HgCu2SiTe3S [Cm] | r2SCAN+rVV10 | phonon thermal conductivity κ_ph in the direction where it is highest, from the Boltzmann equation with r2SCAN at 300 K 1.53 W/mK
Bi2Ca4S [I4/mmm] | r2SCAN+rVV10 shifted to the HSE06 gap | RI (long-wavelength limit) 3.17 | optical dielectric constant 10.0 | RI at 589 nm 3.79 | Δn (long-wavelength limit) 0.202 | refractive-index anisotropy at 589 nm 0.096 | E_onset (direct absorption, α = 1/μm) 1.35 eV
ordered ZrPdCuIn0.5Ga0.5 [P-4m2] | r²SCAN | imaginary part of the dielectric constant due to interband transitions at 0.5 eV 13 | imaginary part of the dielectric constant due to interband transitions at 0.75 eV 25 | imaginary part of the dielectric constant due to interband transitions at 1 eV 32 | imaginary part of the dielectric constant due to interband transitions at 1.25 eV 28 | imaginary part of the dielectric constant due to interband transitions at 1.5 eV 23 | imaginary part of the dielectric constant due to interband transitions at 2 eV 14
Pt3Fe/ZrO2 interface | r²SCAN (remark: a learned potential made the glass; this method failed a lab check: effective work function on HfO₂) | effective gate work function φ_m,eff 4.927 eV
ScMn3Si [C2/m] | r²SCAN | mean atomic volume 15 A^3/atom
Hg4BeSe5 [I-4] | PET-OMat-S+D3(BJ) (machine-learned potential) | bulk modulus K 53 GPa
Ta4Ti2Ba7O21 [R-3m], T/K = 300 | r²SCAN | ω at 50% κ_ph accumulation 54 1/cm | ω at 90% κ_ph accumulation 271 1/cm
RuGe [Pm-3m] | r²SCAN | Bader partial charge averaged over Ru sites -0.38 e | Bader partial charge averaged over Ge sites 0.38 e